Calculated properties

| formula | symmetry | case | method | remark | result |
|---|---|---|---|---|---|
| AlRbCs2F6 | Fm-3m, cubic | - | LDA | doubtful: it includes the strain energy of another functional's geometry | formation energy -3.42 eV per atom |
| gamma-SeO2 | Pmc21 | - | r2SCAN+rVV10 and r2SCAN | - | valence-band Fröhlich constant 4.20; polaronic binding energy of a hole 271 meV; ⟨ħω_LO⟩ 61 meV |
| Bi3O10As2 | P-1, triclinic | - | r2SCAN shifted to the HSE06 gap | - | theoretical absorption onset energy minus bandgap 0.00 eV; direct optical absorption onset E_onset at 10 μm⁻¹ 2.59 eV; coefficient of direct absorption for 589 nm light 0.00 per μm; ideal solar cell efficiency η (thickness L = 0.5 μm, direct absorption) 18.2 % |
| film of NbGa3(101) on GeSe(100) | - | - | r2SCAN+rVV10 with HSE06 band edges | this method failed a lab check: a barrier's change between two metals on one substrate | n-type Schottky barrier height 0.61 eV; p-type Schottky barrier height 0.73 eV |
| Cu8Ag | I4/mmm | (001) surface | r2SCAN | - | r2SCAN E_ads(H2O, molecular) -0.35 eV |
| BeKAs | P-6m2, hexagonal | - | r2SCAN | - | energy above the ground-state hull 26 meV atom⁻¹; E_coh 3.04 eV per atom; density 3.01 g/cm³ |
| double perovskite MgLa2GeO6 | - | p-type carriers | r2SCAN + SOC | - | maximum PF/τ at room temperature 50 ×10¹⁰ W/(m K² s); maximum PF/τ at 600 K 64 ×10¹⁰ W/(m K² s); maximum PF/τ at 900 K 68 ×10¹⁰ W/(m K² s) |
| Y4Si2O7S3 | I41/amd, tetragonal | sulfur vacancy defect (Vac_S), Wyckoff position 4a (0, 0.75, 0.12) | r2SCAN with HSE06 band edges | further charges may be stable | ZPL energy for hole capture by the +1 charge state 2.80 eV; reorganisation energy λ for hole capture by a centre of charge +1 0.88 eV; avg. phonon energy (h⁺ capture at q = +1) 46 meV; lower bound on the HR factor for hole capture at charge +1 19.0; crossing-point barrier for nonradiative multiphonon hole capture by the center in charge state +1 1.04 eV; luminescence peak if a centre of charge +1 captures a hole radiatively 1.91 eV |
| Mg2HgZn2Se5 | I-4m2 | - | r2SCAN+rVV10 and r2SCAN | signs depend on the cell's orientation | piezoelectric modulus d15 -11.8 pC/N; piezoelectric modulus d31 -2.8 pC/N |
| Fe6Ge2Si | P-62m, hexagonal | - | r2SCAN | - | 3d-projected local density of states at the Fermi level per eV per iron atom 0.41; 4s-projected local density of states at the Fermi level per eV per germanium atom 0.027; 4p-projected local density of states at the Fermi level per eV per germanium atom 0.12; 3p-projected local density of states at the Fermi level per eV per silicon atom 0.068 |
| Al2LiNa5F12 | R3, rhombohedral | - | r2SCAN | without LO-TO splitting | highest Γ-point phonon frequency 681 1/cm |
| Si0.15625Ge0.84375/Si0.75Ge0.25 on Si(110) | - | - | HSE06 + SOC | - | CBM of Si0.75Ge0.25 relative to Si0.15625Ge0.84375 -0.077 eV; VBM of Si0.15625Ge0.84375 relative to Si0.75Ge0.25 0.622 eV; theoretical band gap Eg of Si0.15625Ge0.84375 0.362 eV; theoretical band gap Eg of Si0.75Ge0.25 0.907 eV |
| SnCsSe3 | P-1, triclinic | bromine replacing selenium (Br_Se), Wyckoff site 2i, x = 0.34, y = 0.21, z = 0.95 | DD-RSH-CAM | further charges may be stable | charge-state transition level (-/+) referenced to the VBM 1.91 eV; charge-state transition level (-/+) under the CBM 0.53 eV |
| SrHBr(001) on MoSe2(0001) | - | - | r2SCAN+rVV10 with HSE06 band edges | - | VBM of SrHBr relative to MoSe2 -1.60 eV; CBM of SrHBr relative to MoSe2 1.77 eV |
| AgInS2(101) on Sr4As2O(110) | - | - | r2SCAN+rVV10 with HSE06 band edges | - | VBM of AgInS2 relative to Sr4As2O -1.01 eV; CBM of AgInS2 relative to Sr4As2O -1.30 eV |
| AlInS2 | C2/m, monoclinic | at a temperature of 300 K | r2SCAN+rVV10 | - | ω at 50% κph accumulation 70 1/cm; ω at 90% κph accumulation 291 1/cm |